{"compound": "Ta9Sn2Pb", "space_group": "C2/m", "method": "DFT-HSE06", "conventional cell volume [Å³]": 448.4, "number of atoms in the cell": 24}
{"compound": "CoHf2O5", "space_group": "Cmc21", "method": "r2SCAN+U", "conventional cell volume [Å³]": 354.6, "number of formula units Z": 4}
{"compound": "CsNbB₂O₆", "space_group": "No. 8", "method": "optB86b-vdW", "conventional cell volume (Z = 2) [Å³]": 296.8}
{"compound": "AsSe₂", "space_group": "No. 166", "method": "rVV10", "conventional cell volume (hexagonal axes) [Å³]": 432.1, "number of formula units Z": 6}
{"compound": "HfTiN₂S", "space_group": "No. 107", "method": "DFT-r2SCAN", "conventional cell volume [Å³]": 183.1, "number of formula units Z": 2}
{"compound": "Co8(BO4)(PO4)3F4", "space_group": "P1", "method": "r2SCAN+U", "conventional cell volume (32 atoms) [Å³]": 341.8}
{"compound": "Sr₂MgS₃", "space_group": "No. 164", "method": "mBEEF", "conventional cell volume (6 atoms) [Å³]": 145.4}
{"compound": "AgH₄MoNSe₄", "space_group": "No. 82", "method": "r2SCAN+D3(BJ)", "conventional cell volume (22 atoms) [Å³]": 394.8}
{"compound": "scheelite-type LiBiF₄", "method": "DFT-HSE06", "conventional cell volume (24 atoms) [Å³]": 314.6}
{"compound": "Ba₃Os₂RuRh₃P₆", "space_group": "No. 22", "method": "DFT-PBEsol", "conventional cell volume [Å³]": 1164, "number of formula units Z": 4}
{"compound": "ordered InGa₀.₅Al₀.₅S₃", "space_group": "No. 146", "method": "DFT-r2SCAN", "conventional cell volume (hexagonal axes, 30 atoms) [Å³]": 595.4}
{"compound": "LaBiAl2O6", "space_group": "I-42m", "method": "MACE-MPA-0 (machine-learned potential)", "conventional cell volume [Å³]": 223.7, "number of atoms in the cell": 20}